crystal & space group & theory & result \\
\hline
MgCdZn$_2$TeS$_3$ & Cm & GGA-PBEsol & volume of the unit cell 374.8 Å³; number of formula units Z 2 \\
La$_2$Cu$_3$Zn$_6$ intermetallic & P$\bar{6}$2m & r2SCAN meta-GGA & volume of the unit cell (11 atoms) 201.0 Å³ \\